dmitryivanovite (monocalcium aluminate), Ca_Al defect, site 4e, (x, y, z) = (0.3, 0.1, 0.89), μ limit with the lowest defect E_form
functional: r2SCAN with HSE06 band edges
energy of defect formation with the Fermi level at the gap centre: 2.07 eV

Cu2GaBS4 (I-4), S on B's site, in the growth that favours it most
functional: r2SCAN with HSE06 band edges
energy of defect formation with the Fermi level at the gap centre: 3.36 eV

BaHfN2 (P4/nmm), C on N's site, site 2a at 0.75 0.25 0, in the growth that favours it most
functional: r2SCAN with HSE06 band edges
remark: further charges may be stable
energy of defect formation with the Fermi level at the gap centre: 1.53 eV

β-cadmium diphosphide (P43212, no. 96), V_Cd defect, defect formation energy minimized over growth conditions
functional: r2SCAN with HSE06 band edges
remark: further charges may be stable
energy of defect formation with the Fermi level at the gap centre: 1.70 eV

BaAgSF (P4/nmm, no. 129), Ag_Ba defect, defect formation energy minimized over growth conditions
functional: r2SCAN with HSE06 band edges
energy of defect formation with the Fermi level at the gap centre: 1.09 eV

h-boron nitride (P63/mmc, no. 194), Ta_i defect, defect formation energy minimized over growth conditions
functional: r2SCAN+rVV10 with HSE06 band edges
energy of defect formation with the Fermi level at the gap centre: 6.68 eV

CoSbS3 (Pnma, no. 62), Co_i defect, defect formation energy minimized over growth conditions
functional: r2SCAN with HSE06 band edges
remark: further charges may be stable
energy of defect formation with the Fermi level at the gap centre: 1.33 eV

ZnP4 (P41212), interstitial H, in the growth that favours it most
functional: r2SCAN with HSE06 band edges
energy of defect formation with the Fermi level at the gap centre: 1.29 eV

monoclinic silver carbonate, Li_i defect, assuming phase equilibrium with the bulk decomposition products
functional: r2SCAN with HSE06 band edges
remark: further charges may be stable
energy of defect formation with the Fermi level at the gap centre: 1.87 eV

Cu2CdSiTe2Se2 (Fmm2, no. 42), N_Se defect, defect formation energy minimized over growth conditions
functional: r2SCAN+rVV10 with HSE06 band edges
energy of defect formation with the Fermi level at the gap centre: 2.87 eV

zinc-blende GaAs (F-43m), Br on As's site, in the growth that favours it most
functional: r2SCAN with HSE06 band edges
remark: further charges may be stable
energy of defect formation with the Fermi level at the gap centre: 1.72 eV

RbIO4 (I41/a), F on O's site, in equilibrium with the phases into which the crystal would decompose
functional: r2SCAN with HSE06 band edges
energy of defect formation with the Fermi level at the gap centre: 0.73 eV